DFT-r2SCAN predicts that Ti₂TlC MAX phase has a unit cell volume of 122.2 Å³, a number of atoms in the cell of 8 and a volume per atom of 15.27 Å³.